{"formula": "Pb4S3Se", "sg": "Pmmm", "xc": "PBE", "unit cell volume [Å³]": 221.9, "number of formula units Z": 1, "volume per atom [Å³]": 27.73}